Mn₄Co₃Ni (space group I4/mmm, #139) / MEAM (force field) / elastic constant C11 272.1 GPa / elastic constant C12 69.58 GPa / elastic constant C13 167.0 GPa / elastic constant C33 187.0 GPa / elastic constant C44 92.85 GPa
Hf₄TiAl₃ (space group Fmmm, #69) / PBEsol / density of states within about 0.2 eV of the Fermi level 1.050 states/eV per atom
NaLi₂NpS₄ (space group I4̄m2, #119) / r²SCAN / energy above hull 91 meV/atom / cohesive energy 4.04 eV/atom / density 4.19 g/cm³ / formation energy with spin-orbit coupling -1.491 eV/atom
Si₄₀N₄₀O₂₀ glass, Y replacing Si / HSE06 (remark: this method failed its lab check in oxides; a learned potential made the glass) / standard deviation over sites of the transition level above valence band (0/-1) 0.32 eV
Ti₄Ru₃Pt (space group Pmmm, #47) / r²SCAN / formation energy -0.81 eV per atom
Cu2NpO4 (space group C2/m) / r²SCAN / theoretical band gap with spin-orbit coupling 0.00 eV
amorphous Si91N9 at 2.351 g/cm³ / r²SCAN+rVV10 (remark: a learned potential made the glass; this method failed its lab check; its conductivities tend to be low) / Allen-Feldman thermal conductivity at 300 K 0.760 W/(m K) / thermal diffusivity at 300 K 0.443 mm²/s
InAlOCl (space group Pmmn, #59) / r²SCAN / formation energy -1.89 eV per atom
trimanganese silicide (space group Fm3̄m, #225), (111)-oriented surface / r²SCAN / surface energy 1.74 J/m²
Nb₂V₃Si (space group P6₃/mmc, #194) / r²SCAN / reflectance (450 nm) 58 % / reflectance (550 nm) 58 % / reflectance (633 nm) 63 % / reflectance (650 nm) 63 %
junction between InP and In₀.₅Al₀.₅As₀.₈₁₂₅P₀.₁₈₇₅ (substrate: InP(110)) / HSE06 with spin–orbit coupling / electron barrier from the first layer into the second 0.263 eV / hole barrier from the first layer into the second -0.142 eV / theoretical first layer's gap 1.384 eV / theoretical second layer's gap 1.505 eV
Sr₂CaSn₈ (space group C2/m, #12) / r²SCAN / quadrupole coupling size (Ca) 1.23 MHz / highest NQR line (Ca) 0.242 MHz
InSbS (space group C2/m), (100) surface, ending in S over Sb, from the bulk band edges / HSE06 / surface ionization energy 5.25 eV
RbSc5Te8 (space group C2/m), electrons / r²SCAN with spin–orbit coupling (remark: The undoped crystal's own electrons and holes change the coefficient by 10 μV/K or more up to 10¹⁹ per cm³ at 600 K and up to 10²⁰ at 900 K, and the second set's often at heavier doping and lower temperature too. Those values, of which some even have their sign reversed, hang on the gap, and on giving electrons and holes the same relaxation time. r2SCAN usually makes a gap too narrow. HSE06 gives these bands a gap of 0.71 eV) / highest power factor over relaxation time (300 K) 12 ×10¹⁰ W/(m K² s) / highest power factor over relaxation time (600 K) 23 ×10¹⁰ W/(m K² s) / highest power factor over relaxation time (900 K) 30 ×10¹⁰ W/(m K² s)
U3Sb4 (space group I-43d) / r²SCAN+rVV10 / field gradient Vzz (Sb) 5.64 ×10²¹ V/m² / field gradient's asymmetry (Sb) 0.23 / quadrupole coupling size (Sb) 74.1 MHz / highest NQR line (Sb) 22.0 MHz
TiMnB₃ (space group Cmcm, #63) / r²SCAN / resistivity times mean free path along worst axis 43.7 ×10⁻¹⁶ Ω m²